Simulation summary

| Formula | Symmetry | Case | Method | Result |
|---|---|---|---|---|
| Pnma YF3(010) on P-4m2 InGaSb2(100) [zincblende (110)] | - | - | r²SCAN+rVV10 | work of separation (WoS) 0.35 J m-2; shortest interfacial contact distance 2.53 Å; interfacial dipole energy -0.12 eV |
| FeF4 | P21/c | - | r²SCAN+U+rVV10 | largest magnetic moment from the spin density integrated over an atomic sphere 3.18 Bohr magnetons; total energy of the lowest non-AM ordering minus that of the lowest AM ordering -0.7 meV per magnetic atom |
| Bi3NbO7 | C2221 | (001) surface, ending in O over O and BiNb, from the bulk band edges | r²SCAN | surface electron affinity (EA) 3.5 eV |
| InIrMgTi | P4mm | - | r²SCAN | plasma frequency ω_p 1.76 eV; RMS Fermi velocity 4.14 ×10⁵ m/s; λ × ρ_0 70.9 ×10⁻¹⁶ Ω m²; ħω_p,min 1.43 eV; max. plasma freq. 2.27 eV; figure of merit ρλ along the optimal transport axis 44.8 ×10⁻¹⁶ Ω m² |
| Na2SrZrCl8 | P2/m | - | r²SCAN+rVV10 | b-axis electron effective mass 2.3 m_e; effective mass of electrons at an angle of 19° to the crystallographic a axis 28 m_e |
| MnIr2Pt | P4/mmm | - | r²SCAN | total DOS at the Fermi energy calculated with SOC 0.73 per eV per atom; cohesion energy calculated with SO coupling 5.57 eV per atom |
| MnPt8 | I4/mmm | +4.5% [100]/[001] shear strain | HSE | magnetization M 0.8 μB/atom |
| F6LiNRb2 | Fm-3m | - | GGA-PBEsol | G_H 20.53 GPa; E_VRH 53.98 GPa; C11 59.12 GPa; C12 43.37 GPa; C44 38.11 GPa |